Simulation summary

crystal & space group & method & result \\
\hline
HgZnTe2 & P-4m2, #115 & HSE06+SOC & intrinsic conductivity per unit relaxation time (σ/τ) at T = 600 K 0.0030 ×10¹⁸ per Ω m s; intrinsic conductivity per unit relaxation time (σ/τ) at T = 900 K 0.051 ×10¹⁸ per Ω m s \\
BiScTe3 & R3m, #160 & HSE06+SOC & undoped electrical conductivity over relaxation time along the a axis at 600 K 2.1 ×10¹⁸ per Ω m s; undoped electrical conductivity over relaxation time along the a axis at 900 K 3.8 ×10¹⁸ per Ω m s; intrinsic electrical conductivity in the c direction divided by the relaxation time at 300 K 0.23 ×10¹⁸ per Ω m s; intrinsic electrical conductivity in the c direction divided by the relaxation time at 600 K 0.62 ×10¹⁸ per Ω m s; intrinsic electrical conductivity in the c direction divided by the relaxation time at 900 K 1.1 ×10¹⁸ per Ω m s \\